First-principles data

Q: What does DFT (r2SCAN) give for CdPb₂ZnO₄ (Imm2) (at 5 GPa)?
A: The longest distance from Pb to its first shell of neighbours is 2.319 Å and the change in volume is -16.18 %.